Q: What does r2SCAN give for orthorhombic Ga5Rh3Ca2 in Ibam?
A: The electrons per atom (filled shells, Rh 4d) is 8.5, the band centre from the Fermi level (filled shells, Rh 4d) is -2.42 eV, the electrons per atom (filled shells, Ga 4s) is 1.2, the band centre from the Fermi level (filled shells, Ga 4s) is -6.37 eV, the electrons per atom (filled shells, Ga 4p) is 2.2 and the band centre from the Fermi level (filled shells, Ga 4p) is -2.92 eV.

Q: What does r2SCAN+rVV10 give for monoclinic PSe2 in C2/m?
A: The electrons per atom (filled shells, P 3p) is 2.9, the electrons per atom (filled shells, Se 4p) is 4.2 and the band centre from the valence band top (filled shells, Se 4p) is -3.61 eV.

Task: estimate the r2SCAN result for BaCa2Ga in Cmcm.
Answer: electrons per atom (filled shells, Ba 5p) 6.0, band centre from the Fermi level (filled shells, Ba 5p) -14.36 eV, electrons per atom (filled shells, Ga 4s) 1.7, band centre from the Fermi level (filled shells, Ga 4s) -5.56 eV, electrons per atom (filled shells, Ga 4p) 3.8 and band centre from the Fermi level (filled shells, Ga 4p) -0.84 eV

Task: estimate the r2SCAN result for monoclinic Pb3I2O6Cl4 in C2/c.
Answer: electrons per atom (filled shells, Pb 6s) 2.0, band centre from the valence band top (filled shells, Pb 6s) -5.31 eV, electrons per atom (filled shells, Pb 6p) 0.9, band centre from the valence band top (filled shells, Pb 6p) -2.60 eV, electrons per atom (filled shells, I 5p) 2.3 and band centre from the valence band top (filled shells, I 5p) -5.12 eV

Q: What does r2SCAN give for orthorhombic Ni2Hf3Sc in Pmc2_1?
A: The electrons per atom (filled shells, Sc 3d) is 1.8, the band centre from the Fermi level (filled shells, Sc 3d) is -1.69 eV, the electrons per atom (filled shells, Hf 5d) is 3.2, the band centre from the Fermi level (filled shells, Hf 5d) is -2.11 eV, the electrons per atom (filled shells, Ni 3d) is 8.7 and the band centre from the Fermi level (filled shells, Ni 3d) is -2.56 eV.

Task: estimate the r2SCAN result for Hf4Co2Al5 in P2/m.
Answer: electrons per atom (filled shells, Hf 5d) 3.2, band centre from the Fermi level (filled shells, Hf 5d) -2.35 eV, electrons per atom (filled shells, Co 3d) 7.8, band centre from the Fermi level (filled shells, Co 3d) -2.19 eV, electrons per atom (filled shells, Al 3p) 2.3 and band centre from the Fermi level (filled shells, Al 3p) -2.94 eV

Q: What does r2SCAN give for tetragonal In3Ni12W in P4/mmm?
A: The electrons per atom (filled shells, In 5p) is 2.5 and the band centre from the Fermi level (filled shells, In 5p) is -4.11 eV.

Task: estimate the r2SCAN result for tetragonal SnGaY in I4_1md.
Answer: electrons per atom (filled shells, Y 4d) 2.1, band centre from the Fermi level (filled shells, Y 4d) -2.20 eV, electrons per atom (filled shells, Ga 4s) 1.1, band centre from the Fermi level (filled shells, Ga 4s) -7.47 eV, electrons per atom (filled shells, Ga 4p) 2.4 and band centre from the Fermi level (filled shells, Ga 4p) -3.54 eV

Task: estimate the r2SCAN result for orthorhombic ZnCaOSe in Pnma.
Answer: electrons per atom (filled shells, Zn 3d) 9.9, band centre from the valence band top (filled shells, Zn 3d) -5.76 eV, electrons per atom (filled shells, O 2p) 5.4, band centre from the valence band top (filled shells, O 2p) -2.74 eV, electrons per atom (filled shells, Se 4p) 5.3 and band centre from the valence band top (filled shells, Se 4p) -1.85 eV

Q: What does r2SCAN+rVV10 give for monoclinic Cu2KFr2Cl6 in C2/m?
A: The electrons per atom (filled shells, K 3p) is 6.0, the band centre from the Fermi level (filled shells, K 3p) is -12.67 eV, the electrons per atom (filled shells, Cu 3d) is 9.5, the band centre from the Fermi level (filled shells, Cu 3d) is -1.85 eV, the electrons per atom (filled shells, Cl 3p) is 5.7 and the band centre from the Fermi level (filled shells, Cl 3p) is -2.85 eV.

Task: estimate the r2SCAN+rVV10 result for C19H18N2O in P-1.
Answer: electrons per atom (filled shells, C 2p) 2.8, band centre from the valence band top (filled shells, C 2p) -5.14 eV, electrons per atom (filled shells, H 1s) 0.7, band centre from the valence band top (filled shells, H 1s) -5.83 eV, electrons per atom (filled shells, O 2p) 4.4 and band centre from the valence band top (filled shells, O 2p) -4.95 eV

Q: What does r2SCAN+rVV10 give for monoclinic CeLaK2Te4 in P2/m?
A: The electrons per atom (filled shells, Ce 4f) is 1.2, the band centre from the valence band top (filled shells, Ce 4f) is -0.16 eV, the electrons per atom (filled shells, Te 5s) is 1.7, the band centre from the valence band top (filled shells, Te 5s) is -10.39 eV, the electrons per atom (filled shells, Te 5p) is 4.8 and the band centre from the valence band top (filled shells, Te 5p) is -1.99 eV.

Task: estimate the r2SCAN+rVV10 result for monoclinic Cd3PI2Br in Pm.
Answer: electrons per atom (filled shells, Br 4p) 5.7 and band centre from the valence band top (filled shells, Br 4p) -2.95 eV

Task: estimate the r2SCAN+U result for orthorhombic AlFeCsF6 in Pnma.
Answer: electrons per atom (filled shells, F 2p) 5.7 and band centre from the valence band top (filled shells, F 2p) -5.38 eV

Task: estimate the r2SCAN+rVV10 result for tetragonal Y3Sb2As in I4/mmm.
Answer: electrons per atom (filled shells, Y 4d) 2.0, electrons per atom (filled shells, Sb 5s) 1.5, band centre from the Fermi level (filled shells, Sb 5s) -9.11 eV, electrons per atom (filled shells, Sb 5p) 3.9, band centre from the Fermi level (filled shells, Sb 5p) -2.23 eV and electrons per atom (filled shells, As 4s) 1.6

Q: What does r2SCAN give for monoclinic BaGe7N10 in Pc?
A: The electrons per atom (filled shells, N 2p) is 4.4 and the band centre from the valence band top (filled shells, N 2p) is -2.94 eV.

Q: What does r2SCAN give for monoclinic Sn4Zr3Sc2 in P2_1/c?
A: The electrons per atom (filled shells, Sn 5p) is 3.1 and the band centre from the Fermi level (filled shells, Sn 5p) is -2.52 eV.

Q: What does r2SCAN+rVV10 give for orthorhombic AlP3N3Cl9 in Pmn2_1?
A: The electrons per atom (filled shells, Cl 3p) is 5.3 and the band centre from the valence band top (filled shells, Cl 3p) is -2.10 eV.

Task: estimate the r2SCAN+U result for monoclinic MnMgF5 in P2_1/c.
Answer: electrons per atom (filled shells, Mn 3d) 4.7, band centre from the valence band top (filled shells, Mn 3d) -3.26 eV, electrons per atom (filled shells, F 2p) 5.7 and band centre from the valence band top (filled shells, F 2p) -3.33 eV

Q: What does r2SCAN give for La12SnGe4S28 in P1?
A: The electrons per atom (filled shells, Ge 4s) is 1.2, the band centre from the valence band top (filled shells, Ge 4s) is -9.86 eV, the electrons per atom (filled shells, Ge 4p) is 2.2, the electrons per atom (filled shells, S 3p) is 4.7 and the band centre from the valence band top (filled shells, S 3p) is -1.93 eV.

Task: estimate the r2SCAN result for Ni3CuGe2 in Imma.
Answer: electrons per atom (filled shells, Ge 4p) 3.1 and band centre from the Fermi level (filled shells, Ge 4p) -4.93 eV

Q: What does r2SCAN give for orthorhombic In5La6Ca in Immm?
A: The electrons per atom (filled shells, La 5d) is 2.2, the band centre from the Fermi level (filled shells, La 5d) is -1.56 eV, the electrons per atom (filled shells, La 4f) is 0.1, the band centre from the Fermi level (filled shells, La 4f) is -0.90 eV, the electrons per atom (filled shells, In 5s) is 1.2 and the band centre from the Fermi level (filled shells, In 5s) is -5.32 eV.

Q: What does r2SCAN+rVV10 give for monoclinic C9H16O5 in P2_1?
A: The electrons per atom (filled shells, C 2p) is 2.7, the band centre from the valence band top (filled shells, C 2p) is -4.82 eV, the electrons per atom (filled shells, H 1s) is 0.7, the band centre from the valence band top (filled shells, H 1s) is -4.80 eV, the electrons per atom (filled shells, O 2p) is 4.6 and the band centre from the valence band top (filled shells, O 2p) is -3.42 eV.

Q: What does r2SCAN give for cubic Ru6Zr2C in Fm-3m?
A: The electrons per atom (filled shells, Zr 4d) is 2.9, the band centre from the Fermi level (filled shells, Zr 4d) is -2.43 eV, the electrons per atom (filled shells, Ru 4d) is 7.2, the band centre from the Fermi level (filled shells, Ru 4d) is -2.36 eV, the electrons per atom (filled shells, C 2p) is 3.1 and the band centre from the Fermi level (filled shells, C 2p) is -5.52 eV.